Computed values

[r²SCAN+rVV10] C9H18AgClN6S3 (space group R3c): energy above hull = 130 meV/atom, cohesive energy = 4.23 eV/atom, density = 2.00 g/cm³